Computed values

MnPd (P4/mmm)
functional: DFT-PBEsol
cell volume V (Z = 1): 28.03 Å³

bismuth zirconium iridium oxide BiZrIrO₆ (P-31c)
functional: DFT-r2SCAN
cell volume V: 243.5 Å³
number of formula units Z: 2

Ti-Cr-Co compound Ti₃CrCo₂ (Cmmm)
functional: DFT-r2SCAN
cell volume (12 atoms): 162.7 Å³

strontium telluride SrTe (Cmcm)
functional: r²SCAN+rVV10
conventional cell volume: 284.0 Å³
number of formula units Z: 4
volume per atom: 35.50 Å³

GeSb₂SeTe₃ (R3m)
functional: DFT (LDA)
unit cell volume (hexagonal axes): 606.1 Å³
number of formula units Z: 3

CdZn₃S₃Te (Cm)
functional: PET-OMAD-S (machine-learned potential)
unit cell volume: 361.3 Å³
number of formula units Z: 2

Ga4PAs2Sb (P-42m)
functional: vdW-DF3-opt2
unit cell volume: 190.4 Å³
number of formula units Z: 1
volume per atom: 23.80 Å³

rubidium barium tungsten oxide Rb₂BaW₂O₈ (C2/c)
functional: DFT-r2SCAN
unit-cell volume (Z = 4): 961.0 Å³

Hg2GeTe4 (I-4)
functional: r²SCANh
unit cell volume: 467.6 Å³
number of formula units Z: 2
volume per atom: 33.40 Å³

In3AlGa2N6 (Cm)
functional: GFN1-xTB (tight binding)
unit cell volume: 357.1 Å³
number of formula units Z: 2

palmierite-type Sr₃(PO₄)₂
functional: r²SCAN+D4
conventional cell volume (hexagonal axes, Z = 3): 494.1 Å³

mercury zinc beryllium selenide Hg₄Zn₃BeSe₈ (P-4)
functional: r²SCAN+rVV10
unit-cell volume: 392.8 Å³
number of formula units Z: 1

barium calcium tin oxide Ba₃CaSn₂O₉ (P-3m1)
functional: DFT-PBEsol
cell volume V (15 atoms): 225.8 Å³

indium scandium nitride In₅ScN₆ (Cm)
functional: GFN1-xTB (tight binding)
volume of the unit cell (Z = 2): 347.4 Å³

fcc Ar (Fm-3m)
functional: PET-OMat-S+D3(BJ) (machine-learned potential)
unit cell volume: 156.6 Å³
number of atoms in the cell: 4

C₄H₁₂F₄O₂S₂Sn₂ (P-1)
functional: vdW-DF3-opt1
volume of the conventional unit cell: 294.2 Å³
number of atoms in the cell: 26
volume per atom: 11.31 Å³

C4H8Cl3MoO2 (P-1)
functional: r²SCAN+rVV10
unit-cell volume (Z = 2): 422.3 Å³

Mn₂SiO₄ (Pnma)
functional: r²SCANh
unit cell volume (Z = 4): 321.2 Å³

Sc-Ru-In compound Sc₃Ru₂In₃ (P-62m)
functional: PET-MAD-S 1.6 (machine-learned potential)
unit-cell volume (8 atoms): 156.8 Å³
volume per atom: 19.60 Å³

Fe3Co2Ni7 (P-4m2)
functional: MEAM (force field)
volume of the conventional unit cell: 135.0 Å³
number of atoms in the cell: 12

ZrPt2S2Te4 (P3m1)
functional: r²SCAN+rVV10
volume of the conventional unit cell (Z = 1): 217.9 Å³

ThSiSe (I4/mmm)
functional: HISS
conventional cell volume (Z = 4): 280.2 Å³

magnesium sulfide MgS (F-43m)
functional: DFT-r2SCAN
conventional cell volume: 181.5 Å³
number of formula units Z: 4

Re-Pt compound RePt₅ (P-62m)
functional: PET-OMAD-S (machine-learned potential)
unit cell volume: 89.07 Å³
number of formula units Z: 1
volume per atom: 14.84 Å³

ordered Cd₀.₂Zn₀.₈Te₀.₈S₀.₂ (Imm2)
functional: r²SCAN+rVV10
cell volume V: 547.2 Å³
number of atoms in the cell: 20

RbKCl2F8 (I-4)
functional: DFT-r2SCAN
unit cell volume: 393.1 Å³
number of formula units Z: 2

ordered In₀.₇₅Al₀.₂₅P₀.₇₅As₀.₂₅ (Pmm2)
functional: PET-OMat-S (machine-learned potential)
unit-cell volume: 205.0 Å³
number of atoms in the cell: 8

W-Ni-Ru compound W₂NiRu (Cmcm)
functional: DFT-r2SCAN
unit-cell volume (Z = 4): 222.1 Å³
volume per atom: 13.88 Å³

niobium iodide NbI₃ (P6₃/mcm)
functional: DFT-HSE06
unit-cell volume (8 atoms): 368.3 Å³

tungsten molybdenum nitride W₂MoN₃ (P-6m2)
functional: PET-MAD-S 1.6 (machine-learned potential)
unit cell volume: 60.69 Å³
number of atoms in the cell: 6

magnesium lanthanum nickel arsenide MgLaNi₂As₂ (P-3m1)
functional: r²SCAN+rVV10
unit-cell volume: 102.8 Å³
number of atoms in the cell: 6
volume per atom: 17.14 Å³

manganese lead bismuth oxide Mn₂Pb₅BiO₁₀ (I4/mmm)
functional: PBE+U
cell volume V: 542.2 Å³
number of formula units Z: 2
volume per atom: 15.06 Å³